DFT results

Within MPB, on r2SCAN with the gap of HSE06, SnSi₃O₈ in P3₂21 is found to have a shortest wavelength with anomalous dispersion in a waveguide of 762 nm. BaCaTiO₄ in P2₁/c was studied in MPB, on r2SCAN with the gap of HSE06, where its shortest wavelength with anomalous dispersion in a waveguide equals 631 nm.